Computed values

When triclinic FeAlAg2Cl6I2 in P1 ((1,1) superlattice) is calculated with DD-RSH-CAM, the calculated Eg is 4.60 eV.
We ran PBE0 on B3 BeS and found that its calculated Eg is 4.80 eV. When it is measured, the band gap is 5.5 eV.